Calculated properties

Formula & Space group & Method & Result \\
\hline
wurtzite zinc selenide & - & PBEsol & unit cell volume (4 atoms) 89.25 Å³ \\
wurtzite cadmium telluride & #186 & MACE-MPA-0 (machine-learned potential) & unit cell volume (4 atoms) 147.4 Å³; volume per atom 36.86 Å³ \\
Sn$_{2}$Zn$_{2}$As$_{3}$Sb & #5 & BEEF-vdW & volume of the conventional unit cell 455.6 Å³; number of atoms in the cell 16 \\
Cd$_{2}$HgBr$_{6}$ & #12 & r2SCAN+rVV10 & unit-cell volume (Z = 2) 522.4 Å³ \\
InBPSb & R3m & PBEsol & unit cell volume (hexagonal axes, 12 atoms) 258.5 Å³; volume per atom 21.54 Å³ \\
InAuSc$_{2}$ & #123 & PET-OMat-S (machine-learned potential) & unit cell volume 85.25 Å³; number of atoms in the cell 4; volume per atom 21.31 Å³ \\
PbAs$_{2}$O$_{6}$ & #162 & r2SCAN+rVV10 & cell volume 113.2 Å³; number of formula units Z 1 \\
PtAgTlH6 & P312 & r²SCAN & conventional cell volume (Z = 1) 116.5 Å³ \\